Calculated properties

r2SCAN+rVV10 shifted to the HSE06 gap gives Ba$_{4}$Si$_{2}$Te$_{5}$Se$_{3}$ (P1, No. 1) a calculated absorption edge offset above E$_{g}$ of 0.40 eV, a direct absorption edge (α = 10 μm⁻¹) of 3.06 eV, an absorption coefficient at 589 nm from direct transitions of 0.00 per μm and a maximum theoretical PV efficiency for a 0.5-micrometer-thick absorber (direct absorption only) of 11.8 %.

r2SCAN predicts that Ti$_{5}$Mo$_{4}$Zn intermetallic (P4/mmm, No. 123) has a bulk resistivity times mean free path along the axis where the product is largest of 15.0 ×10⁻¹⁶ Ω m².

r2SCAN+rVV10 predicts that CsCeCuS$_{3}$ (cesium cerium copper sulfide) (Cmcm, No. 63) has a 1D u$_{rms}$(Cs) at 298 K of 0.135 Å, a 1D u$_{rms}$(Ce) at 298 K of 0.087 Å, a 1D u$_{rms}$(Cu) at 298 K of 0.116 Å and a 1D u$_{rms}$(S) at 298 K of 0.099 Å.

r2SCAN gives BaZn$_{3}$ScGaO$_{7}$ (P6$_{3}$mc, No. 186) a longitudinal piezoelectric e constant maximised over direction of 0.97 C m⁻², a largest longitudinal piezoelectric charge coefficient of 9.3 pC/N, a maximum piezoelectric strain constant in shear of 23.0 pC/N, a magnitude of the hydrostatic piezoelectric coefficient d$_{h}$ of 1.4 pC/N, a largest longitudinal open-circuit electric field per unit uniaxial stress of 32.8 mV m/N and a maximum thickness-shear-mode (TSM) coupling coefficient k² of 9.2 %.

r2SCAN with spin–orbit coupling predicts that BaPd$_{2}$P$_{4}$ (barium palladium phosphide) (I4/mmm, No. 139) (remark: The undoped crystal's own electrons and holes change the coefficient by 10 μV/K or more up to 10²¹ per cm³ at 300 K, up to 10²¹ at 600 K and up to 10²¹ at 900 K, and the second set's often at heavier doping and lower temperature too. Those values hang on the overlap, and on giving electrons and holes the same relaxation time. r2SCAN can close a real gap. HSE06 gives these bands no gap) has a thermopower of the undoped material at 300 K assuming DOS-proportional scattering of 4 μV/K, a thermopower of the undoped material at 600 K assuming DOS-proportional scattering of -3 μV/K and a thermopower of the undoped material at 900 K assuming DOS-proportional scattering of -7 μV/K.

r2SCAN gives Ta3N2 (P-31m) an atomic volume of 12 Å³ per atom.

r2SCAN+rVV10 predicts that C$_{21}$H$_{24}$O$_{8}$S$_{2}$ (P1, No. 1) has an average partial charge on carbon by Bader partitioning of 0.12 e, an average partial charge on hydrogen by Bader partitioning of 0.06 e, an average partial charge on oxygen by Bader partitioning of -1.23 e and an average partial charge on sulfur by Bader partitioning of 2.94 e.

r2SCAN predicts that Sc$_{9}$Mg$_{3}$O$_{2}$ (scandium magnesium oxide) (P$\bar{3}$m1, No. 164) has an electron population outside the atomic regions per formula unit of 1.64.

PBEsol predicts that Sc$_{2}$TcCu intermetallic (Fm$\bar{3}$m, No. 225) (compare: elements) has a V$_{PBEsol}$ of 16.27 Å³ per atom and a PBEsol formation enthalpy ΔH$_{f}$ at 0 K of -0.230 eV atom⁻¹.

a dielectric-dependent hybrid with spin–orbit coupling predicts that the KTaO$_{3}$/LaIn$_{0.5}$Al$_{0.5}$O$_{3}$ heterojunction on SrTiO$_{3}$(001) has a hole barrier from KTaO3 into LaIn0.5Al0.5O3 of -0.018 eV, a calculated band gap of KTaO$_{3}$ of 3.854 eV and a calculated band gap of LaIn0.5Al0.5O3 of 6.431 eV.

r2SCAN+rVV10 shifted to the HSE06 gap gives CeEuAgTe$_{3}$ (cerium europium silver telluride) (Cmcm, No. 63) a calculated absorption edge offset above E$_{g}$ of 0.18 eV, a direct absorption edge (α = 10 μm⁻¹) of 1.78 eV, an absorption coefficient at 589 nm from direct transitions of 4.6 per μm and a maximum theoretical PV efficiency for a 0.5-micrometer-thick absorber (direct absorption only) of 26.9 %.

r2SCAN+rVV10 predicts that NbV$_{3}$O$_{4}$(AsO$_{4}$)$_{4}$ (P4, No. 75) (temperature: 300) has a lattice thermal conductivity along the c axis at 300 K (BTE, r2SCAN) of 3.24 W/(m·K).

r2SCAN+rVV10 predicts that Ag2SiTe3 (Cc) has an E above hull of 21 meV/atom, a cohesive energy per atom of 3.17 eV atom⁻¹, a theoretical density of 5.84 g/cm³ and a formation energy with SOC of -0.056 eV atom⁻¹.

r2SCAN+rVV10 with HSE06 band edges predicts that interstitial H in SrAs (P-62m) (in the growth that favours it most) (remark: further charges may be stable) has a formation energy (charge +1, Fermi level at VBM) of 0.95 eV and a formation energy (charge -1, Fermi level at VBM) of 0.95 eV.

r2SCAN gives Ti$_{3}$TaRh$_{2}$ intermetallic (P4/mmm, No. 123) a density of states at the Fermi level of 0.67 per eV per atom.

r2SCAN predicts that La$_{2}$RuRh$_{3}$Sb$_{4}$ (lanthanum ruthenium rhodium antimonide) (P$\bar{4}$m2, No. 115) has an average partial charge on lanthanum by Bader partitioning of 1.58 e, an average partial charge on ruthenium by Bader partitioning of -0.57 e, an average partial charge on rhodium by Bader partitioning of -0.89 e and an average partial charge on antimony by Bader partitioning of 0.02 e.

HSE12 gives NbPt$_{2}$ intermetallic (Fd$\bar{3}$m, No. 227) a calculated energy gap of 0.0 eV.

r2SCAN predicts that KAmNb4O12 (Amm2) has a saturation magnetisation μ_0M_s of 0.29 T.

r2SCAN+rVV10 and r2SCAN gives Rb$_{2}$Ga$_{2}$P$_{2}$S$_{9}$ (Pmn2$_{1}$, No. 31) an elastic constant C$_{44}$ of 6.4 GPa, an elastic constant C$_{55}$ of 3.3 GPa and an elastic constant C$_{66}$ of 3.6 GPa.

r2SCAN with spin–orbit coupling predicts that orthorhombic AuCa2N (Cmcm, #63) (remark: The undoped crystal's own electrons and holes change the coefficient by 10 μV/K or more up to 10²⁰ per cm³ at 300 K, up to 10²⁰ at 600 K and up to 10²¹ at 900 K, and the second set's often at heavier doping and lower temperature too. Those values, of which some even have their sign reversed, hang on the overlap, and on giving electrons and holes the same relaxation time. r2SCAN can close a real gap. HSE06 gives these bands no gap) has a Seebeck tensor component S$_{aa}$ at 300 K without doping of 67 μV/K, a Seebeck tensor component S$_{aa}$ at 600 K without doping of 14 μV/K, a Seebeck tensor component S$_{aa}$ at 900 K without doping of -23 μV/K, a b-axis Seebeck coefficient α$_{b}$ (undoped, T = 300 K) of 126 μV/K, a b-axis Seebeck coefficient α$_{b}$ (undoped, T = 600 K) of 90 μV/K and a b-axis Seebeck coefficient α$_{b}$ (undoped, T = 900 K) of 24 μV/K.

HSE06 gives K$_{2}$PdP$_{2}$ (potassium palladium phosphide) (Cmcm, No. 63) a high-frequency relative permittivity of 6.46, an optical refractive index of 2.54, a birefringence of 0.836, a reflectance in the transparent region below the gap of 0.189 and an electronic polarizability α$_{e}$ of 19.8 Å³ per formula unit.

HSE06 gives NaLiReF$_{6}$ (sodium lithium rhenium fluoride) (P$\bar{3}$1c, No. 163) a calculated lowest direct bandgap of 5.94 eV.

r2SCAN gives Nd$_{7}$ThB$_{48}$ (neodymium thorium boride) (I4/mmm, No. 139) (remark: 4f moments left out) a magnetic moment per atom of 0.0 μB/atom.

r2SCAN predicts that IrAgCu$_{2}$ intermetallic (P4/mmm, No. 123) (remark: without LO-TO splitting) has a highest Γ-point phonon frequency of 222 cm-1.